Simulation summary

Crystal; Space group; Theory; Calculated least direct gap [eV]; Calculated band gap with spin-orbit coupling [eV]
orthorhombic ordered Cs0.2Rb0.8H; Immm, orthorhombic; HSE06; 3.61; 3.61